DFT results

Q: What does r²SCAN give for LaMgSi in I4/mmm?
A: The La 5d projected DOS at the Fermi level (states/eV per La atom) is 0.77, the La 4f projected DOS at the Fermi level (states/eV per La atom) is 0.046 and the Si 3p projected DOS at the Fermi level (states/eV per Si atom) is 0.25.

Task: estimate the r²SCAN result for ZrMoSi in Pnma.
Answer: Zr 4d projected DOS at the Fermi level (states/eV per Zr atom) 0.49, Mo 4d projected DOS at the Fermi level (states/eV per Mo atom) 0.61 and Si 3p projected DOS at the Fermi level (states/eV per Si atom) 0.083

Task: estimate the r²SCAN result for NiSbP in P2_1/c.
Answer: Ni 3d projected DOS at the Fermi level (states/eV per Ni atom) 0.39, Sb 5s projected DOS at the Fermi level (states/eV per Sb atom) 0.061, Sb 5p projected DOS at the Fermi level (states/eV per Sb atom) 0.26 and P 3p projected DOS at the Fermi level (states/eV per P atom) 0.29

Task: estimate the r²SCAN result for YZr in Pmmn.
Answer: Y 4d projected DOS at the Fermi level (states/eV per Y atom) 1.15 and Zr 4d projected DOS at the Fermi level (states/eV per Zr atom) 0.78